| Crystal | Space group | Method | Mean phonon frequency by HSE06 [cm⁻¹] | Zero-point energy by HSE06 [meV per atom] | Lowest phonon among the waves that double the cell (negative if imaginary) by HSE06 [cm⁻¹] | Top of the phonon spectrum by HSE06 [cm⁻¹] | Root-mean-square displacement of O along one axis at 0 K by HSE06 [Å] | Mean force constant of O by HSE06 [N/m] |
|---|---|---|---|---|---|---|---|---|
| VMo2O6 | P4_2/mnm, No. 136 | harmonic phonons in HSE06 (with PBEsol+U's Born charges) | 392 | 72.8 | 67 | 873 | 0.0531 | 228 |